Simulation summary

formula	space group	theory	remark	result
MgGeO$_{3}$ (magnesium metagermanate)	C2/m	SevenNet-l3i5+D3(BJ) (machine-learned potential)	-	unit cell volume 205.1 Å³; number of formula units Z 4
LiBaLuF$_{6}$	P312	r²SCAN	-	unit cell volume 147.0 Å³; number of atoms in the cell 9
ordered In$_{0.5}$Ga$_{0.25}$Al$_{0.25}$P	Pmm2	GGA-PBE	-	unit cell volume (8 atoms) 187.9 Å³
Heusler MnRu$_{2}$Sn	-	GGA-PBEsol	not the ground state	unit cell volume (Z = 4) 232.6 Å³
Sc4GaN3	P63/mmc	r²SCAN	-	unit cell volume (Z = 2) 216.5 Å³
LiCo$_{2}$Ni$_{5}$	Fmm2	r²SCAN	-	unit cell volume (Z = 4) 338.6 Å³
V$_{3}$Cu	Cmmm	HSE06	-	unit cell volume (8 atoms) 101.9 Å³
Ti$_{2}$N (dititanium nitride)	R-3m	LDA	-	unit cell volume (hexagonal axes) 106.9 Å³; number of atoms in the cell 9; volume per atom 11.88 Å³
FeCo3B4	Cm	GGA-PBEsol	-	unit cell volume 121.5 Å³; number of atoms in the cell 16
InGa$_{2}$AlAs$_{4}$	P-42m	HSE06	-	unit cell volume 192.8 Å³; number of formula units Z 1; volume per atom 24.09 Å³
half-Heusler YPdSb	F-43m	GGA-PBEsol	-	unit cell volume 276.0 Å³; number of atoms in the cell 12
MgAl$_{3}$O	P4/nmm	r²SCAN	-	unit cell volume 1086 Å³; number of formula units Z 16
C$_{10}$H$_{10}$I$_{4}$N$_{2}$Zn	P2$_{1}$/c	HSE06+D3(BJ)	doubtful: the cell isn't fully relaxed	unit cell volume 1674 Å³; number of atoms in the cell 108; volume per atom 15.50 Å³
InPd	P6$_{3}$/mmc	optB88-vdW	-	unit cell volume 83.34 Å³; number of atoms in the cell 4
Ba$_{3}$As$_{4}$O	P2$_{1}$/c	r2SCAN+rVV10	-	unit cell volume 905.0 Å³; number of formula units Z 4
CsCl-type IrGa	-	LAK	-	unit cell volume (2 atoms) 28.50 Å³; volume per atom 14.25 Å³